DFT results

- NbNTeO$_{7}$ in C2: r²SCAN+D4 volume of the conventional unit cell 286.6 Å³, number of atoms in the cell 20
- B4 Sc3 Zn1 in Pmmm: DFT-r2SCAN unit cell volume (Z = 2) 193.8 Å³